orthorhombic CuLa4Ge8 (Pmm2); r²SCAN; λ at the reflectance dip: 400 nm; R at the reflectance dip: 42 %